Computed values

## CO2-III in Cmce
r²SCAN+D3(BJ)-ATM results
energy relative to the Pa-3 structure: 8.22 meV/atom